Calculated properties

r²SCAN predicts that Zr2NiAs in No. 38 has an electrons per atom (filled shells, As 4p) of 3.8 and a band centre from the Fermi level (filled shells, As 4p) of -4.30 eV.

rVV10 gives a sheet of TaPtSe3Te in No. 8 (thickness of 2 layers) a density of states within about 0.2 eV of the Fermi level of 0.611 states/eV per atom.

GGA-PBEsol gives InGaMgO4 in No. 74 a mean electron effective mass of 0.26 m_e.

GGA-PBEsol predicts that Co3Au3Sn2 in No. 6 (uniaxial strain ε = +1% along [010]) has a longest distance from Co to its first shell of neighbours of 3.392 Å and a mean transverse strain of -0.487 %.